First-principles data

tetragonal SnHg$_2$GeP$_4$ in I$\bar{4}$
functional: N12
unit cell volume (16 atoms): 374.6 Å³

trigonal Zn$_2$LiCsP$_2$ in P$\bar{3}$m1
functional: r²SCAN
unit cell volume: 128.3 Å³
number of formula units Z: 1
volume per atom: 21.38 Å³

tetragonal TiSr$_2$N$_2$I$_2$ in I4/mmm
functional: GGA-PBEsol
cell volume V: 319.5 Å³
number of atoms in the cell: 14

trigonal AlY$_4$InN$_6$ in P3m1
functional: PET-OMat-S (machine-learned potential)
unit cell volume (12 atoms): 199.8 Å³

Sr2CuAgZn in Cm
functional: HSE
unit cell volume (10 atoms): 269.6 Å³

monoclinic GaInSb$_2$ in Cm
functional: MACE-MPA-0 (machine-learned potential)
unit cell volume: 524.8 Å³
number of formula units Z: 4
volume per atom: 32.80 Å³

tetragonal AuNi$_5$ in P4/mmm
functional: GGA-PBEsol
unit cell volume (Z = 1): 69.51 Å³

monoclinic Al$_3$NiBa$_2$O$_8$ in P2$_1$
functional: PBE+U
cell volume V (Z = 2): 433.7 Å³

tetragonal Ge$_2$SiC in P$\bar{4}$m2
functional: PET-OMat-S (machine-learned potential)
unit cell volume: 67.10 Å³
number of formula units Z: 1

cubic Rb$_2$SeCl$_6$ in Fm$\bar{3}$m
functional: HSEsol
unit cell volume (36 atoms): 987.8 Å³
volume per atom: 27.44 Å³

hexagonal PbHgTe$_2$ in P6$_3$mc
functional: PET-OMAD-S (machine-learned potential)
volume of the unit cell: 319.6 Å³
number of formula units Z: 2
volume per atom: 39.95 Å³

rhombohedral ZnCdSe$_2$ in R3m
functional: SevenNet-l3i5 (machine-learned potential)
cell volume (hexagonal axes): 320.8 Å³
number of formula units Z: 3